Within SevenNet-l3i5 (machine-learned potential), 15R-SiC (R3m) is found to have a cell volume V (hexagonal axes) of 314.8 Å³ and a number of atoms in the cell of 30.
Al2Ir3La (P6/mmm) was studied in r²SCAN, where its cell volume equals 105.2 Å³ and its number of atoms in the cell equals 6.
CuCo2Ge2 (Pnma) was studied in r²SCAN, where its cell volume (20 atoms) equals 256.2 Å³.
Within r²SCAN, WAl6Ba4O16 (I-4m2) is found to have a unit cell volume (Z = 2) of 907.2 Å³.
TaKO3 (C2/m) was studied in PBEsol, where its volume of the conventional unit cell (40 atoms) equals 628.5 Å³.
cubic Laves phase Pd2Sr (Fd-3m) was studied in PBE, where its cell volume equals 499.0 Å³ and its number of atoms in the cell equals 24.
SnZn3Cs2P4 (P4_2/mcm) was studied in PBE, where its unit-cell volume equals 523.8 Å³, its number of atoms in the cell equals 20 and its volume per atom equals 26.19 Å³.
CuMo (Pmma) was studied in TM, where its unit cell volume (4 atoms) equals 54.04 Å³.
ordered GeS0.5Se1.5 (Cm) was studied in rVV10, where its cell volume V (12 atoms) equals 342.7 Å³.
Within r²SCAN, BiSr3KO6 (R-3c) is found to have a cell volume V (hexagonal axes, Z = 6) of 1057 Å³.
Within PET-OMat-S (machine-learned potential), CoCN2 (P6_3/mmc) is found to have a unit-cell volume of 72.71 Å³ and a number of atoms in the cell of 8.
Within r²SCAN, Al12Fe (Im-3) is found to have a unit-cell volume (Z = 2) of 409.5 Å³.
WOTe7Br5 (Pcca) was studied in r²SCAN+rVV10, where its unit cell volume (Z = 4) equals 1760 Å³ and its volume per atom equals 31.42 Å³.
IrLiTe2 (P-3m1) was studied in LDA, where its unit cell volume equals 83.38 Å³ and its number of atoms in the cell equals 4.
Be5Hg2S6Te (R3m) was studied in PET-OMat-S (machine-learned potential), where its unit cell volume (hexagonal axes) equals 787.7 Å³ and its number of atoms in the cell equals 42.
hexagonal antiperovskite Ba3NBi was studied in HSE06, where its cell volume equals 343.4 Å³ and its number of atoms in the cell equals 10.